First-principles data

compound; space group; method; largest local moment [Bohr magnetons]; magnetization [T]; modulus of the electron spin polarization P(E_F) [%]; energetic preference for ferromagnetism over the lowest-lying alternative ordering [meV per magnetic atom]
Ag2 Gd3 Mg4; P-6; DFT-PBE; 7.10; 1.17; 14; 5